First-principles data

GGA-PBEsol predicts that Ti₃WNi₂ (space group P4/mmm) has an incompressibility of 179 GPa. r2SCAN+U gives CrRhSnO6 (space group P42nm) a μ_Cr of 2.05 μB and a μ_Rh of -0.61 μB. r²SCAN gives KV₅S₈ (space group Cm) (calculated at 600 K) a median free path ℓ of the phonons that carry heat of 15 nm, a median speed of heat-carrying phonons of 3.0 km s⁻¹ and a median τ of heat-carrying phonons of 4.8 ps. r²SCAN gives Ta2RuPt (space group P4/mmm) a density of states at the Fermi level with spin-orbit coupling of 0.72 per eV per atom and an atomisation energy per atom including spin-orbit effects of 7.08 eV atom⁻¹. r2SCAN shifted to the HSE06 gap predicts that Al2GeSe4 (space group Cccm) has a computed absorption onset relative to the band gap of 0.22 eV, a photon energy at which the direct absorption coefficient reaches 10 μm⁻¹ of 2.59 eV, a direct absorption coefficient at 589 nm of 0.00 per μm and an ideal PCE at 0.5 μm absorber thickness (direct transitions only) of 13.7 %. HSE06 + spin-orbit coupling predicts that conduction electrons in Y₂CdGe₂ (space group P4/mbm) has a thermopower S with 1e+18 carriers/cm³ at 900 K of 4 μV K⁻¹, a thermopower S with 1e+19 carriers/cm³ at 900 K of 4 μV K⁻¹, a thermopower S with 1e+20 carriers/cm³ at 900 K of 4 μV K⁻¹ and a thermopower S with 1e+21 carriers/cm³ at 900 K of 5 μV K⁻¹. GGA-PBEsol predicts that Ti₃Ir₂NiIn₂Si (space group Amm2) has a ΔEf of -0.6 eV atom⁻¹. r²SCAN gives HfGa5 (space group Cmmm) a wavenumber of the lowest-lying optical phonon at the Brillouin zone centre (negative if imaginary) of 42.75 1/cm. r²SCAN gives PdCu₃Al₄ (space group P4/mmm) a shear modulus of 56.7 GPa, a Young's modulus of 150 GPa, a Poisson coefficient of 0.33, a density ρ of 6.35 g/cc, a bulk modulus (K) of 143 GPa and a universal elastic anisotropy index of 2.2. r2SCAN with HSE06 band edges gives F_O in strontium orthogermanate (space group Fddd) (at the chemical potential limit most favorable to the defect) a charge-state +1 formation energy (EF at the VB maximum) of -1.92 eV, a charge-state 0 formation energy (EF at the VB maximum) of 2.08 eV and a charge-state -1 formation energy (EF at the VB maximum) of 5.56 eV. r²SCAN predicts that CaYRu₄ (space group F-43m) has a Ca 3d projected DOS at the Fermi level (states/eV per Ca atom) of 0.19, an Y 4d projected DOS at the Fermi level (states/eV per Y atom) of 0.36 and a Ru 4d projected DOS at the Fermi level (states/eV per Ru atom) of 1.13. r2SCAN with HSE06 band edges predicts that v_Zr in lanthanum zirconate pyrochlore (at the chemical potential limit most favorable to the defect) has an E_form (EF at midgap) of 2.84 eV. r²SCAN gives MgHfTaN₃ (space group P6₃mc) a density ρ of 10.89 g/cc, an energy relative to competing phases of 35 meV per atom, a cohesive energy of 6.62 eV atom⁻¹ and a density of states at the Fermi level of 0.01 per eV per atom. r²SCAN predicts that La₂Rh₃ZnSn₄ (space group P-4m2) has a worst-axis ρ0λ of 30.2 ×10⁻¹⁶ Ω m². r2SCAN+rVV10 gives C₁₀H₁₈CoN₂O₈ (space group P2₁/c) an elastic tensor component C11 of 35.0 GPa, an elastic tensor component C12 of 11.8 GPa, an elastic tensor component C13 of 17.9 GPa, an elastic tensor component C22 of 31.5 GPa, an elastic tensor component C23 of 14.0 GPa and an elastic tensor component C33 of 44.3 GPa. r2SCAN+rVV10 predicts that BaAgAs (space group P6₃/mmc) (calculated at 300 K) has an ω at 50% κph accumulation (100 nm grains) of 56 1/cm and an ω at 90% κph accumulation (100 nm grains) of 91 1/cm. PBEsol+DMFT predicts that NbPt (space group Pmma) has a maximum dynamically screened moment of a d shell in the paramagnetic state of 0.160 μB, a largest equal-time local magnetic moment of any d shell of 1.742 μB and a quasiparticle mass enhancement factor m*/mb of 1.124. r2SCAN+rVV10 predicts that BiInO₂ (space group P6₃/mmc) has a ΔEf of -1.4 eV atom⁻¹. r²SCAN predicts that SrPH (space group R3m) has an E(VB) − E(VB−1) of 0.00 eV. HSE06 predicts that IrSbTe (space group P2₁/c) has a computed energy gap of 0.5 eV. r²SCAN gives BaLa₅ (space group P4/mmm) a R at λ = 450 nm of 68 %, a R at λ = 550 nm of 66 %, a R at λ = 633 nm of 67 % and a R at λ = 650 nm of 67 %. GGA-PBEsol predicts that HfAuGa (space group P-62m) (with the lattice vectors of HfRhGa) has an incompressibility of 211 GPa. r2SCAN+rVV10 predicts that Cm₂Br₃ (space group C2/m) has a total magnetization of 0.00 μB per formula unit. r²SCAN gives CaLaY₂Fe (space group P4/mmm) a magnitude of the La quadrupole coupling constant of 18.2 MHz, a La NQR frequency ν_NQR (highest line) of 3.61 MHz, an electric field gradient Vzz at Y of -11.8 ×10²¹ V/m², a quadrupole asymmetry parameter for yttrium of 0.03, an electric field gradient Vzz at Fe of -2.22 ×10²¹ V/m² and a quadrupole asymmetry parameter for iron of 0.27.